Computed values

EuBi2O6 (space group P-31m, no. 162) | r²SCAN | absolute value of the spin moment μS at the Eu site (SOC included): 6.29 Bohr magnetons
CmPdCuSi2 (space group I-4m2, no. 119) | r²SCAN | magnitude of the Cm spin magnetic moment with spin-orbit coupling: 6.71 Bohr magnetons
Ba2CaCu2HgO6 (Hg1212) | r²SCAN+U | absolute value of the spin moment μS at the Cu site (SOC included): 0.56 Bohr magnetons
BiMgPuO6 (space group P-31c, no. 163) | r²SCAN | absolute value of the spin moment μS at the Pu site (SOC included): 1.09 Bohr magnetons
Hf4FeCu (space group P4/mmm, no. 123) | r²SCAN | absolute value of the spin moment μS at the Fe site (SOC included): 1.40 Bohr magnetons
MnAg2Au (space group I-4m2, no. 119) | r²SCAN | absolute value of the spin moment μS at the Mn site (SOC included): 4.34 Bohr magnetons
V3PtN (space group Pmmm, no. 47) | r²SCAN | absolute value of the spin moment μS at the V site (SOC included): 0.86 Bohr magnetons
Fe3Pd12Au (space group P4/mmm, no. 123) | r²SCAN | absolute value of the spin moment μS at the Fe site (SOC included): 3.55 Bohr magnetons | net μ_spin (SOC): 13.77 μB per formula unit